Computed values

VW2S5Te in P3m1, trigonal by HSE06+D3(BJ) => magnetization M 0.11 μB/atom
Ru2PrGe2 in I4/mmm, tetragonal by r2SCAN => mean net atomic charge of Pr from Bader analysis 1.64 e, mean net atomic charge of Ru from Bader analysis -0.61 e, mean net atomic charge of Ge from Bader analysis -0.21 e
PdLa6Cl11 in C2/m, monoclinic by r²SCAN+rVV10 => electron DOS effective mass 2.5 m₀, CB effective density of states at 300 K 1e+20 cm⁻³, energy offset of the next same-spin conduction band 0.16 eV, energy distance to the bottom of the conduction band of opposite spin 0.14 eV, hole effective mass m_h* 2.3 m₀, hole DOS mass m_dh 3.2 m₀
Nb3Ti7, (100) surface slab, about 13 Å thick (on the ordered crystal's own axes), with Zr for the outermost Ti by r2SCAN => average DOS within approximately ±0.2 eV of the Fermi level 1.436 states/eV per atom
LiErS2 in R-3m, holes by r²SCAN + spin-orbit coupling => largest ratio of power factor to scattering time at 300 K 9.4 ×10¹⁰ W/(m K² s), largest ratio of power factor to scattering time at 600 K 29 ×10¹⁰ W/(m K² s), largest ratio of power factor to scattering time at 900 K 54 ×10¹⁰ W/(m K² s)
Sc8RhAg2 in C2/m by r2SCAN => orbital-resolved DOS at E_F for Sc 3d (eV⁻¹ per Sc atom) 0.51, orbital-resolved DOS at E_F for Rh 4d (eV⁻¹ per Rh atom) 0.15, orbital-resolved DOS at E_F for Ag 4d (eV⁻¹ per Ag atom) 0.039
Ga3O7P in R3m, rhombohedral by r2SCAN (remark: signs depend on the cell's orientation) => NLO coefficient d33 0.28 pm/V, NLO coefficient d31 -0.25 pm/V, NLO coefficient d22 -0.14 pm/V
Co2TaMg in Fm-3m, cubic by r²SCAN + spin-orbit coupling => orbital magnetic moment of cobalt with spins along c 0.063 μB, orbital moment per Co atom (M ∥ a) 0.058 μB
IrGaO4 in P21/c, monoclinic by HSE06 => calculated E_g (direct) 1.25 eV
Nb4PtS8 in P63/mmc, hexagonal by r2SCAN => C11 205 GPa, C12 67.2 GPa, C13 39.2 GPa, C33 146 GPa, C44 26.8 GPa
USeI in Pmmn, orthorhombic by HSE06 => calculated E_g 1.63 eV
TiTaNbMo in Imm2 by r2SCAN => V/N 17.0 Å^3/atom
ScCl5 in P2/m, monoclinic by r²SCAN+rVV10 => scandium 3d occupation number per atom 1.5, chlorine 3p occupation number per atom 5.2, mean energy of the filled chlorine 3p states measured from the valence band edge -2.35 eV
AlPtCoTi in I-4m2, tetragonal by HSE06 (remark: doubtful: the average over energy may be far from the value at the Fermi level itself, and can even change the other way) => average DOS within approximately ±0.4 eV of the Fermi level 0.129 states/eV per atom
RhRuNbMg in F-43m, cubic by r2SCAN => formation energy from the elements -0.49 eV/atom
AlInTeO6 in P-31c, trigonal, at 600 K by r2SCAN => median mean free path of heat carriers 27 nm, median velocity of the phonons responsible for heat conduction 3.6 km/s, median relaxation time of heat-carrying phonons 6.8 ps
CoTa5 in C2/m, monoclinic by r2SCAN => Fermi-level DOS including spin-orbit effects 0.69 per eV per atom, atomisation energy per atom including spin-orbit effects 7.07 eV/atom
Zn2Ni3B in C2/m, monoclinic by r2SCAN => main component V_zz of the EFG tensor at B -0.17 ×10²¹ V/m², electric field gradient asymmetry η at the boron nucleus 0.66, modulus of the boron nuclear quadrupole coupling e²Qq/h 0.165 MHz, highest nuclear quadrupole resonance frequency of boron 0.088 MHz
Ir3Mo2B5 in Imm2, orthorhombic by r2SCAN => C44 200 GPa, C55 159 GPa, C66 186 GPa
La2CeNiPt2Sn3 in Amm2 by r2SCAN => tin 5s occupation number per atom 1.4, band center ε_5s − E_F of occupied Sn states -7.65 eV, tin 5p occupation number per atom 2.7, band center ε_5p − E_F of occupied Sn states -2.89 eV
Ga2AgLiSe4 in I-42m, tetragonal by r²SCAN+D3(BJ) => m_e* 0.17 m₀
K2NaYF6 in Fm-3m, electrons by HSE06 + spin-orbit coupling => largest ratio of power factor to scattering time at 300 K 3.1 ×10¹⁰ W/(m K² s), largest ratio of power factor to scattering time at 600 K 8.8 ×10¹⁰ W/(m K² s), largest ratio of power factor to scattering time at 900 K 16 ×10¹⁰ W/(m K² s)
MgBaPF in P4/nmm, tetragonal by r2SCAN => ω_LO,max 379 cm^-1
Al5GaHf2 in Pbam, orthorhombic by r2SCAN => main component V_zz of the EFG tensor at Ga 6.79 ×10²¹ V/m², electric field gradient asymmetry η at the gallium nucleus 0.03, modulus of the gallium nuclear quadrupole coupling e²Qq/h 28.1 MHz, highest nuclear quadrupole resonance frequency of gallium 14.0 MHz